Within DFT-r2SCAN, V₄C₃ (vanadium carbide) [Cmmm] is found to have a volume of the conventional unit cell of 138.0 Å³ and a number of atoms in the cell of 14.